{"compound": "AlYSi₂", "space_group": "P-3m1, no. 164", "method": "r²SCAN", "formation energy [eV per atom]": -0.50}
{"compound": "Zr16Co4As17", "space_group": "P-3m1", "method": "r²SCAN", "formation energy [eV per atom]": -1.11}
{"compound": "ZrIn₂F₆", "space_group": "C2/m, no. 12", "method": "PET-MAD-S 1.6 (machine-learned potential)", "formation energy [eV per atom]": -3.07}
{"compound": "Co2UN2", "space_group": "R-3m", "method": "r²SCAN", "formation energy [eV per atom]": -0.64}